La3CuSiSe7 [P63] by r2SCAN+rVV10 → rms displacement at 298 K (La, c) 0.092 Å, rms displacement at 298 K (La, perpendicular to c) 0.088 Å, rms displacement at 298 K (Cu, c) 0.161 Å, rms displacement at 298 K (Cu, perpendicular to c) 0.100 Å, rms displacement at 298 K (Si, c) 0.081 Å, rms displacement at 298 K (Si, perpendicular to c) 0.092 Å
TaPd2 [Immm] by r2SCAN → rms displacement at 298 K (Ta, a) 0.079 Å, rms displacement at 298 K (Ta, b) 0.063 Å, rms displacement at 298 K (Ta, c) 0.063 Å, rms displacement at 298 K (Pd, a) 0.075 Å, rms displacement at 298 K (Pd, b) 0.073 Å, rms displacement at 298 K (Pd, c) 0.064 Å
SrGe2O5 [P-1] by r2SCAN → rms displacement at 298 K (Sr, a) 0.071 Å, rms displacement at 298 K (Sr, b) 0.077 Å, rms displacement at 298 K (Sr, c) 0.092 Å, rms displacement at 298 K (Ge, a) 0.064 Å, rms displacement at 298 K (Ge, b) 0.059 Å, rms displacement at 298 K (Ge, c) 0.058 Å
MnGaAlO4 [Cmcm] by r2SCAN+U → rms displacement at 298 K (Mn, a) 0.081 Å, rms displacement at 298 K (Mn, b) 0.075 Å, rms displacement at 298 K (Mn, c) 0.076 Å, rms displacement at 298 K (Ga, a) 0.082 Å, rms displacement at 298 K (Ga, b) 0.065 Å, rms displacement at 298 K (Ga, c) 0.073 Å
Cs2Ag2ZrTe4 [C222] by r2SCAN+rVV10 → rms displacement at 298 K (Cs, a) 0.161 Å, rms displacement at 298 K (Cs, b) 0.167 Å, rms displacement at 298 K (Cs, c) 0.154 Å, rms displacement at 298 K (Ag, a) 0.146 Å, rms displacement at 298 K (Ag, b) 0.172 Å, rms displacement at 298 K (Ag, c) 0.144 Å
AgAlGeTe4 [I-4] by r2SCAN+rVV10 → rms displacement at 298 K (Ag, c) 0.151 Å, rms displacement at 298 K (Ag, perpendicular to c) 0.150 Å, rms displacement at 298 K (Al, c) 0.116 Å, rms displacement at 298 K (Al, perpendicular to c) 0.128 Å, rms displacement at 298 K (Ge, c) 0.110 Å, rms displacement at 298 K (Ge, perpendicular to c) 0.113 Å
K2TiO3 [Cmcm] by r2SCAN → rms displacement at 298 K (K, a) 0.123 Å, rms displacement at 298 K (K, b) 0.118 Å, rms displacement at 298 K (K, c) 0.150 Å, rms displacement at 298 K (Ti, a) 0.094 Å, rms displacement at 298 K (Ti, b) 0.082 Å, rms displacement at 298 K (Ti, c) 0.074 Å
Ag2NiMnO4 [P2/m] by r2SCAN+U → rms displacement at 298 K (Mn, a) 0.062 Å, rms displacement at 298 K (Mn, b) 0.059 Å, rms displacement at 298 K (Mn, c) 0.068 Å, rms displacement at 298 K (O, a) 0.076 Å, rms displacement at 298 K (O, b) 0.075 Å, rms displacement at 298 K (O, c) 0.077 Å
Zr3TiN4 [R-3m] by r2SCAN → rms displacement at 298 K (Zr, c) 0.055 Å, rms displacement at 298 K (Zr, perpendicular to c) 0.053 Å, rms displacement at 298 K (Ti, c) 0.062 Å, rms displacement at 298 K (Ti, perpendicular to c) 0.069 Å, rms displacement at 298 K (N, c) 0.062 Å, rms displacement at 298 K (N, perpendicular to c) 0.061 Å
Hg3(BO3)2 [R-3c] by r2SCAN+rVV10 → rms displacement at 298 K (Hg, c) 0.133 Å, rms displacement at 298 K (Hg, perpendicular to c) 0.104 Å, rms displacement at 298 K (B, c) 0.120 Å, rms displacement at 298 K (B, perpendicular to c) 0.099 Å, rms displacement at 298 K (O, c) 0.157 Å, rms displacement at 298 K (O, perpendicular to c) 0.104 Å
perovskite Mn2FeSbO6 by r2SCAN+U → rms displacement at 298 K (Mn, a) 0.083 Å, rms displacement at 298 K (Mn, b) 0.078 Å, rms displacement at 298 K (Mn, c) 0.090 Å, rms displacement at 298 K (Fe, a) 0.065 Å, rms displacement at 298 K (Fe, b) 0.062 Å, rms displacement at 298 K (Fe, c) 0.065 Å
heidornite (Na2Ca3B5O8(SO4)2(OH)2Cl) by r2SCAN → rms displacement at 298 K (S, a) 0.081 Å, rms displacement at 298 K (S, b) 0.088 Å, rms displacement at 298 K (S, c) 0.084 Å, rms displacement at 298 K (Cl, a) 0.130 Å, rms displacement at 298 K (Cl, b) 0.119 Å, rms displacement at 298 K (Cl, c) 0.125 Å
In3AlSb4 [I-42m] by r2SCAN+rVV10 → rms displacement at 298 K (In, c) 0.123 Å, rms displacement at 298 K (In, perpendicular to c) 0.123 Å, rms displacement at 298 K (Al, c) 0.114 Å, rms displacement at 298 K (Al, perpendicular to c) 0.116 Å, rms displacement at 298 K (Sb, c) 0.111 Å, rms displacement at 298 K (Sb, perpendicular to c) 0.112 Å
AlOF [Pnma] by r2SCAN → rms displacement at 298 K (F, a) 0.086 Å, rms displacement at 298 K (F, b) 0.093 Å, rms displacement at 298 K (F, c) 0.083 Å
picromerite (K2Mg(SO4)2·6H2O) by r2SCAN → rms displacement at 298 K (H, a) 0.183 Å, rms displacement at 298 K (H, b) 0.188 Å, rms displacement at 298 K (H, c) 0.181 Å, rms displacement at 298 K (S, a) 0.126 Å, rms displacement at 298 K (S, b) 0.131 Å, rms displacement at 298 K (S, c) 0.118 Å
K3VO(CO3)(O2)2 [Cm] by r2SCAN → rms displacement at 298 K (C, a) 0.113 Å, rms displacement at 298 K (C, b) 0.119 Å, rms displacement at 298 K (C, c) 0.118 Å, rms displacement at 298 K (O, a) 0.142 Å, rms displacement at 298 K (O, b) 0.145 Å, rms displacement at 298 K (O, c) 0.138 Å
Li3NbO4 [P2/c] by r2SCAN → rms displacement at 298 K (O, a) 0.080 Å, rms displacement at 298 K (O, b) 0.082 Å, rms displacement at 298 K (O, c) 0.078 Å
CaCu(AsO4)(OH) [P212121] by r2SCAN → rms displacement at 298 K (H, a) 0.147 Å, rms displacement at 298 K (H, b) 0.115 Å, rms displacement at 298 K (H, c) 0.155 Å, rms displacement at 298 K (As, a) 0.066 Å, rms displacement at 298 K (As, b) 0.070 Å, rms displacement at 298 K (As, c) 0.074 Å
gillespite II (BaFeSi4O10) by r2SCAN+U → rms displacement at 298 K (Si, a) 0.076 Å, rms displacement at 298 K (Si, b) 0.075 Å, rms displacement at 298 K (Si, c) 0.088 Å, rms displacement at 298 K (O, a) 0.116 Å, rms displacement at 298 K (O, b) 0.116 Å, rms displacement at 298 K (O, c) 0.131 Å
Ba2YFe3O8 [P4/mmm] by r2SCAN+U → rms displacement at 298 K (Ba, c) 0.079 Å, rms displacement at 298 K (Ba, perpendicular to c) 0.072 Å, rms displacement at 298 K (Y, c) 0.071 Å, rms displacement at 298 K (Y, perpendicular to c) 0.067 Å, rms displacement at 298 K (Fe, c) 0.077 Å, rms displacement at 298 K (Fe, perpendicular to c) 0.062 Å
TlSCN [Pbcm] by r2SCAN → rms displacement at 298 K (N, a) 0.188 Å, rms displacement at 298 K (N, b) 0.197 Å, rms displacement at 298 K (N, c) 0.295 Å, rms displacement at 298 K (S, a) 0.174 Å, rms displacement at 298 K (S, b) 0.164 Å, rms displacement at 298 K (S, c) 0.208 Å
Al2Si2O7 [C2/c] by r2SCAN → rms displacement at 298 K (O, a) 0.078 Å, rms displacement at 298 K (O, b) 0.074 Å, rms displacement at 298 K (O, c) 0.074 Å
C9H7NO4Zn [C2/c] by r2SCAN+rVV10 → rms displacement at 298 K (Zn, a) 0.098 Å, rms displacement at 298 K (Zn, b) 0.084 Å, rms displacement at 298 K (Zn, c) 0.133 Å, rms displacement at 298 K (C, a) 0.099 Å, rms displacement at 298 K (C, b) 0.092 Å, rms displacement at 298 K (C, c) 0.128 Å
Ba2ZnS3 [Pnma] by r2SCAN+rVV10 → rms displacement at 298 K (S, a) 0.095 Å, rms displacement at 298 K (S, b) 0.102 Å, rms displacement at 298 K (S, c) 0.097 Å
K4OBr2 [I4/mmm] by r2SCAN+rVV10 → rms displacement at 298 K (K, c) 0.185 Å, rms displacement at 298 K (K, perpendicular to c) 0.199 Å, rms displacement at 298 K (O, c) 0.143 Å, rms displacement at 298 K (O, perpendicular to c) 0.118 Å, rms displacement at 298 K (Br, c) 0.149 Å, rms displacement at 298 K (Br, perpendicular to c) 0.187 Å
LaSb5O12 [R-3m] by r2SCAN → rms displacement at 298 K (La, c) 0.066 Å, rms displacement at 298 K (La, perpendicular to c) 0.079 Å, rms displacement at 298 K (Sb, c) 0.063 Å, rms displacement at 298 K (Sb, perpendicular to c) 0.066 Å, rms displacement at 298 K (O, c) 0.086 Å, rms displacement at 298 K (O, perpendicular to c) 0.089 Å
BaDyCuTe3 [Cmcm] by r2SCAN+rVV10 → rms displacement at 298 K (Cu, a) 0.148 Å, rms displacement at 298 K (Cu, b) 0.133 Å, rms displacement at 298 K (Cu, c) 0.138 Å, rms displacement at 298 K (Te, a) 0.098 Å, rms displacement at 298 K (Te, b) 0.105 Å, rms displacement at 298 K (Te, c) 0.105 Å
Zn2SiO4-V by r2SCAN → rms displacement at 298 K (Zn, a) 0.075 Å, rms displacement at 298 K (Zn, b) 0.073 Å, rms displacement at 298 K (Zn, c) 0.084 Å, rms displacement at 298 K (Si, a) 0.058 Å, rms displacement at 298 K (Si, b) 0.058 Å, rms displacement at 298 K (Si, c) 0.060 Å
CaMnSbO6 [P-31c] by r2SCAN+U → rms displacement at 298 K (Ca, c) 0.081 Å, rms displacement at 298 K (Ca, perpendicular to c) 0.096 Å, rms displacement at 298 K (Mn, c) 0.096 Å, rms displacement at 298 K (Mn, perpendicular to c) 0.069 Å, rms displacement at 298 K (Sb, c) 0.085 Å, rms displacement at 298 K (Sb, perpendicular to c) 0.072 Å
BaCaSi [Pnma] by r2SCAN → rms displacement at 298 K (Si, a) 0.111 Å, rms displacement at 298 K (Si, b) 0.108 Å, rms displacement at 298 K (Si, c) 0.112 Å
YZnF5 [C2/c] by r2SCAN → rms displacement at 298 K (F, a) 0.137 Å, rms displacement at 298 K (F, b) 0.134 Å, rms displacement at 298 K (F, c) 0.140 Å
KBaPS4 [Pnma] by r2SCAN+rVV10 → rms displacement at 298 K (K, a) 0.245 Å, rms displacement at 298 K (K, b) 0.170 Å, rms displacement at 298 K (K, c) 0.182 Å, rms displacement at 298 K (Ba, a) 0.124 Å, rms displacement at 298 K (Ba, b) 0.127 Å, rms displacement at 298 K (Ba, c) 0.117 Å